Calculated properties

orthorhombic NiCu3 [No. 62] by r2SCAN => N(EF) 0.48 per eV per atom